Simulation summary

Q: What does r2SCAN give for monoclinic Fe2Pt6CuAg (Cm) (remark: another spin order may be lower)?
A: The magnetic moment is 8.21 μB/formula unit.

Task: estimate the r2SCAN result for orthorhombic ThRuSi2 (Cmcm).
Answer: total spin moment 0.00 μB per formula unit

Task: estimate the HSE06 result for AcGaO3 (Pm-3m).
Answer: total spin moment 0.00 μB/formula unit

Task: estimate the PBEsol+SOC result for tetragonal ScMnGe (P4/nmm) (remark: other calculations of this phase find no net moment).
Answer: magnetic moment per formula unit 2.14 μB

Q: What does PBEsol+SOC give for rhombohedral Sc6CoO12 (R-3) (remark: another spin order may be lower)?
A: The net moment is 2.99 μB/formula unit.

Task: estimate the r2SCAN result for tetragonal ZrReSi (P4122).
Answer: total spin moment per formula unit 0.00 μB

Task: estimate the r2SCAN result for tetragonal Fe2Co5SiB2 (P4/mbm).
Answer: magnetic moment per formula unit 11.03 μB

Q: What does r2SCAN+rVV10 give for rhombohedral RbTaF6 (rubidium hexafluorotantalate) (R-3)?
A: The total spin moment is 0.00 μB/formula unit.

Task: estimate the HSE06 result for chalcopyrite BeSiAs2.
Answer: total magnetic moment 0.00 μB/formula unit

Task: estimate the HSE06 result for tetragonal Ba3Ta2O8 (I41/a).
Answer: net magnetic moment 0.00 μB per formula unit

Q: What does r2SCAN give for trigonal Cs6Hf3AsF15 (P31m)?
A: The total spin moment is 0.00 μB per formula unit.

Q: What does r2SCAN+rVV10 give for tetragonal FePd2Cu (P4/mmm) (remark: other calculations of this phase find no net moment)?
A: The net moment is 3.75 μB/formula unit.

Q: What does PBEsol give for 4H-barium manganite (remark: not the ground state)?
A: The total spin moment is 3.0 μB per formula unit.

Q: What does r2SCAN give for C15 LaCo2 (Fd-3m) (remark: doubtful: two programs disagree under PBEsol; another spin order may be lower)?
A: The magnetic moment is 1.57 μB per formula unit.

Q: What does r2SCAN0 give for L21 Ni2TiIn?
A: The magnetic moment per formula unit is 1.03 μB.

Q: What does PBE give for Ti4Co7Ge6 (Im-3m)?
A: The net moment m per formula unit is 0.00 μB.

Task: estimate the PBE result for tetragonal CeRu2Si2 (I4/mmm) (remark: other calculations of this phase find no net moment).
Answer: total magnetic moment per formula unit 0.53 μB

Task: estimate the r2SCANh result for tetragonal CuAl2PN4 (P-42m).
Answer: total moment μ_tot 0.00 μB per formula unit

Q: What does r2SCAN give for orthorhombic CaAu4Ge2 (Cmmm)?
A: The net moment is 0.00 μB/formula unit.

Q: What does LDA give for PuSb (Fm-3m) (remark: other calculations of this phase find no net moment)?
A: The total spin moment is 5.00 μB per formula unit.

Task: estimate the r2SCAN+rVV10 result for rhombohedral PtSe (R-3m).
Answer: total moment μ_tot 0.00 μB per formula unit

Task: estimate the r2SCAN+rVV10 result for rhombohedral SnSbSe2Cl (R3m).
Answer: total magnetic moment per formula unit 0.00 μB

Task: estimate the r2SCAN result for tetragonal Fe3Co2 (I4/mmm).
Answer: magnetic moment 12.09 μB per formula unit

Q: What does r2SCAN give for hexagonal MoVS4 (P-6m2)?
A: The net magnetic moment is 0.92 μB per formula unit.